First-principles data

r2SCAN+U run on VCO3 (R-3c) finished: formation energy = -1.90 eV per atom
LDA run on TaW2 (I4/mmm) (remark: doubtful: it includes the strain energy of another functional's geometry) finished: formation energy = -0.12 eV per atom
r²SCAN run on ScZrTi2Ni2 (Pmc21) finished: formation energy = -0.33 eV per atom
LDA run on calcium copper silicide CaCu2Si2 (I4/mmm) finished: formation energy = -0.47 eV per atom